Q: What does r2SCAN+rVV10 give for monoclinic Ba₄AgAuI₂ (P2/m)?
A: The real part of the dielectric function at 633 nm is 0.90 and the absorptive part ε2 of the complex permittivity for 633 nm light is 4.2.